Formula	Symmetry	Theory	Remark	Result
La4Ge3S12	#161	DFT (r2SCAN)	-	maximum longitudinal piezoelectric modulus e 1.17 C/m²; hydrostatic charge coefficient d_h (absolute value) 0.0 pC/N; piezoelectric voltage constant g_33 maximized over crystal orientation 127 mV m/N; largest thin-film piezoelectric coefficient e_31,f 1.82 C/m²
In2O3-SiO2-Ga2O3 glass (39.8 mol% In2O3 and 16.4 mol% Ga2O3, balance SiO2)	-	r2SCAN with HSE06's shift	a learned potential made the glass	computed Tauc gap 3.108 eV; refractive index at a wavelength of 633 nm 1.865